DFT results

CrBaF6 (space group R-3m, rhombohedral), biaxial ε∥ = -1%, (0001) plane by DFT (PBEsol) => lowest optical-branch frequency at the BZ center (negative for an imaginary mode) -27.30 cm^-1
PbPd2Dy2 (space group P4/mbm, tetragonal) by r2SCAN meta-GGA => L* (CIELAB colour) 76, color coordinate a* 2, b* -2, C* 3
C7H4BrN (space group P2_1/c, monoclinic) by r²SCAN+rVV10 shifted to the HSE06 gap => refractive index n (λ → ∞) 1.84, optical permittivity ε_opt 3.39, real refractive index (589 nm) 1.90, birefringence Δn at long wavelengths 0.413, Δn at 589 nm 0.466, Abbe number Vd 20
Ir2RhMg (space group Imm2, orthorhombic) by r2SCAN meta-GGA => reflectivity for light of wavelength 450 nm 66 %, reflectivity for light of wavelength 550 nm 65 %, reflectivity for light of wavelength 633 nm 66 %, reflectivity for light of wavelength 650 nm 66 %
PbAlO(BO3) (space group Pnma) by r²SCAN0 => G_iso 58.6 GPa, isotropic Young's modulus 146 GPa, Poisson coefficient ν in the isotropic approximation 0.242, C11 97.0 GPa, C12 41.3 GPa, C13 87.7 GPa
ordered GaTeBr0.5I0.5 (space group Cm, monoclinic) by r2SCAN meta-GGA => harmonic mean of the directional hole effective masses 0.458 mₑ
AgZrMg (space group P4/nmm, tetragonal) by r2SCAN meta-GGA => formation enthalpy -0.1 eV/atom
kesterite silver zinc tin sulfide by r²SCAN+D3(BJ)-ATM (remark: doubtful) => orientationally averaged electronic relative permittivity εr,∞ 6.778, zero-frequency electronic refractive index (directional average) 2.603